First-principles data

compound	space group	method	Te–neighbour distance averaged over the 4 closest atoms [Å]	Se–neighbour distance averaged over the 4 closest atoms [Å]
Cu4Cd2Si2Te3Se5	#8	r2SCAN meta-GGA	2.601	2.498